Calculations on holes in monoclinic ScCuAs₂O₇ in C2 with HSE06 + spin-orbit coupling yield a Seebeck coefficient at 900 K (doping 1e+18 per cm³) of 810 μV/K, a Seebeck coefficient at 900 K (doping 1e+19 per cm³) of 611 μV/K, a Seebeck coefficient at 900 K (doping 1e+20 per cm³) of 412 μV/K and a Seebeck coefficient at 900 K (doping 1e+21 per cm³) of 210 μV/K.

Calculations on orthorhombic PtZrMg in Pnma with r2SCAN yield a width of hyperbolic range of 0.00 eV and a mean interband ε2 from 800 to 2500 nm of 44.